AlRu3Sc3Ge2 (P-62m, No. 189) was studied in r²SCAN, where its single-crystal elastic constant C11 equals 280 GPa, its single-crystal elastic constant C12 equals 114 GPa, its single-crystal elastic constant C13 equals 101 GPa, its single-crystal elastic constant C33 equals 220 GPa and its single-crystal elastic constant C44 equals 103 GPa.